Simulation summary

## frankdicksonite (barium difluoride)
r2SCAN+U results
magnetic moment: 0.00 μB per formula unit

## scandium platinum silicide ScPt2Si2 (P4/nmm, tetragonal)
r2SCAN results
magnetic moment: 0.00 μB per formula unit

## thallium lead indium bromide Tl2PbInBr6 (R3, rhombohedral)
r2SCAN+rVV10 results
magnetic moment: 0.00 μB per formula unit

## CsFeI2Br (C2/m, monoclinic)
HISS results
remark: doubtful: it relaxed to a cell whose proportions differ from the given one's by over 8%; another spin order may be lower
magnetic moment: 4.0 μB per formula unit